{"formula": "chromium vanadate", "sg": "Cc, no. 9", "xc": "r2SCAN+U+rVV10", "volume of the unit cell (Z = 4) [Å³]": 237.4}
{"formula": "Ti₅Al", "sg": "Cmmm, no. 65", "xc": "r2SCAN+D3(BJ)-ATM", "volume of the unit cell [Å³]": 199.4, "number of formula units Z": 2}